non-crystalline In–O (40 at.% In and 60 at.% O), Ni_{i}, EF = E_VBM, μ_Ni = E(fcc Ni) per atom, average over sites
functional: r²SCAN
remark: the same calculation in HSE06 failed its lab check; a learned potential made the glass
formation energy for q = +4: -3.03 eV
formation energy for q = +3: -3.44 eV
formation energy for q = +2: -2.86 eV

non-crystalline Ge–O (33.3 at.% Ge and 66.7 at.% O), Cl_{i}, site-averaged, EF − E_VBM = 0, Cl2 molecules as the reservoir
functional: r²SCAN
remark: the same calculation in HSE06 failed its lab check; a learned potential made the glass
formation energy for q = +1: -0.33 eV
formation energy for q = 0: 0.81 eV
formation energy for q = -1: 2.15 eV

non-crystalline Si–O (33.3 at.% Si and 66.7 at.% O), Lu_{Si}, site-averaged, EF at VBM, referenced to hcp Lu and elemental Si
functional: r²SCAN
remark: the same calculation in HSE06 failed its lab check; a learned potential made the glass
formation energy for q = 0: 2.08 eV
formation energy for q = -1: 3.37 eV

MgO (magnesium oxide), V_{O}⁰, q=0
functional: RPA+ on r2SCAN's orbitals
remark: this method missed its lab check
defect formation energy (DFE) w.r.t. one half of a free O2 molecule: 7.47 eV

non-crystalline Al–O (40 at.% Al and 60 at.% O), F_{i}, site-averaged, EF − E_VBM = 0, F2 molecules as the reservoir
functional: HSE
remark: this method failed its lab check; a learned potential made the glass
formation energy for q = 0: -0.82 eV
formation energy for q = -1: 0.08 eV

non-crystalline Ga–O (40 at.% Ga and 60 at.% O), P_{Ga}, averaged over sites, EF = E_VBM, μ_P from black P, μ_Ga from α-Ga
functional: r²SCAN
remark: the same calculation in HSE06 failed its lab check; a learned potential made the glass
formation energy for q = +2: -3.66 eV
formation energy for q = 0: 1.53 eV
formation energy for q = -1: 5.45 eV

non-crystalline La–O (40 at.% La and 60 at.% O), Zn_{La}, site average, EF = 0 at the VBM, chemical potentials from bulk hcp Zn and dhcp La
functional: r²SCAN
remark: the same calculation in HSE06 failed its lab check; a learned potential made the glass
formation energy for q = 0: 6.96 eV
formation energy for q = -1: 7.12 eV

non-crystalline silicon-nitrogen (42.9 at.% Si and 57.1 at.% N), P_{Si}, site-averaged, EF at the VBM, relative to black P and elemental Si
functional: r²SCAN
remark: the same calculation in HSE06 failed its lab check in oxides; a learned potential made the glass
formation energy for q = +1: 1.19 eV
formation energy for q = 0: 3.21 eV
formation energy for q = -1: 5.33 eV

non-crystalline La–Al–O (20 at.% La, 20 at.% Al and 60 at.% O), Na_{i}, site average, Fermi energy at the valence-band edge, relative to body-centred cubic sodium
functional: r²SCAN
remark: the same calculation in HSE06 failed its lab check; a learned potential made the glass
formation energy for q = +1: -2.65 eV
formation energy for q = 0: 1.25 eV

non-crystalline La–Hf–O (18.2 at.% La, 18.2 at.% Hf and 63.6 at.% O), H_{O}, averaged over sites, EF = E_VBM, relative to H2 and O2 molecules
functional: HSE
remark: this method failed its lab check; a learned potential made the glass
formation energy for q = +1: 0.95 eV

non-crystalline Al–Hf–O (25 at.% Al, 12.5 at.% Hf and 62.5 at.% O), Mg_{Hf}, averaged over sites, EF = E_VBM, μ_Mg and μ_Hf from the hcp metals
functional: r²SCAN
remark: the same calculation in HSE06 failed its lab check; a learned potential made the glass
formation energy for q = 0: 6.25 eV
formation energy for q = -1: 7.25 eV
formation energy for q = -2: 7.98 eV

non-crystalline Sr–Ti–O (20 at.% Sr, 20 at.% Ti and 60 at.% O), H_{i}, site-averaged, EF − E_VBM = 0, H2 molecules as the reservoir
functional: HSE
remark: this method failed its lab check; a learned potential made the glass
formation energy for q = +1: -3.42 eV
formation energy for q = -1: 4.30 eV

non-crystalline Te–O (33.3 at.% Te and 66.7 at.% O), V_{O}, site-averaged, EF − E_VBM = 0, O2 molecules as the reservoir
functional: HSE
remark: this method failed its lab check; a learned potential made the glass
formation energy for q = +2: -2.22 eV
formation energy for q = +1: 0.25 eV
formation energy for q = 0: 1.82 eV
formation energy for q = -1: 4.82 eV
formation energy for q = -2: 6.92 eV

non-crystalline Zr–Al–O (18.2 at.% Zr, 18.2 at.% Al and 63.6 at.% O), B_{i}, EF pinned at the VBM, B reservoir: α-rhombohedral boron, site-averaged
functional: r²SCAN
remark: the same calculation in HSE06 failed its lab check; a learned potential made the glass
formation energy for q = +3: -7.07 eV
formation energy for q = +2: -3.95 eV
formation energy for q = +1: -1.07 eV